[r2SCAN meta-GGA] rhombohedral CaCu2Ga4Pd (R-3m): formation energy relative to the convex hull = 100 meV/atom, cohesive energy of the solid = 3.52 eV per atom, density of states at the Fermi level = 0.31 per eV per atom, γ_band = 5.84 mJ/(mol K²), mass density = 6.70 g/cm3
[r²SCAN+rVV10] triclinic C8H6O2N2S4 (P-1): Cv (T = 50 K) = 59 J/(mol K), Cv (T = 100 K) = 117 J/(mol K), Cv (T = 200 K) = 198 J/(mol K), Cv (T = 298 K) = 255 J/(mol K), Cv (T = 600 K) = 378 J/(mol K), Cv (T = 1000 K) = 453 J/(mol K)
[r2SCAN meta-GGA] NbMnFe4 (F-43m): formation energy relative to the convex hull = 0.0 meV/atom, cohesive energy of the solid = 4.81 eV per atom, density of states at the Fermi level = 0.43 per eV per atom, γ_band = 6.00 mJ/(mol K²), mass density = 7.81 g/cm3
[r²SCAN+rVV10] orthorhombic Au2BaSbSe4 (I222): formation energy relative to the convex hull = 120 meV/atom, cohesive energy of the solid = 3.57 eV per atom, density of states at the Fermi level = 0.32 per eV per atom, γ_band = 6.08 mJ/(mol K²), mass density = 6.92 g/cm3, SOC-corrected formation energy = -0.622 eV per atom